crystal	space group	system	method	median phonon mean free path for heat conduction [nm]	median vg of heat-carrying phonons [km/s]	median τ of heat-carrying phonons [ps]
Ho3ScO6	R-3	300 K	DFT-r2SCAN	140	2.9	40
CaSnO3	Cmcm	at 600 K	DFT-r2SCAN	9.7	3.5	2.5
SrP	P-62m	at 600 K	r2SCAN+rVV10	19	2.7	6.3
SrGeV2O8	C2/c	at 600 K	DFT-r2SCAN	10	2.7	3.1
beta-barium metaphosphate	-	300 K	DFT-r2SCAN	4.5	2.0	3.0
Sr3YRhO6	R-3c	300 K	DFT-r2SCAN	22	3.1	6.7
Mg2Ga2S5	P-3m1	300 K	r2SCAN+rVV10	42	2.8	15
beta-trilithium vanadate	-	300 K	DFT-r2SCAN	45	3.5	12
La3Bi5O12	I-43m	600 K	DFT-r2SCAN	29	2.1	10
SrMgP2O7	P21/c	at 600 K	DFT-r2SCAN	7.6	2.9	2.4
Gd3CdAlS7	P6_3	300 K	DFT-r2SCAN	38	2.1	14
K3CeY2Se6	C2/m	600 K	r2SCAN+rVV10	8.9	1.9	5.1
Ba2TeS	R-3m	at 300 K	r2SCAN+rVV10	25	1.7	14
Sc3Al5O12	Ia-3d	at 300 K	DFT-r2SCAN	38	4.9	5.8
Ag2Al2Te3Se	C2	300 K	r2SCAN+rVV10	28	1.6	19
AlSiSe3	P-31m	300 K	r2SCAN+rVV10	57	3.0	16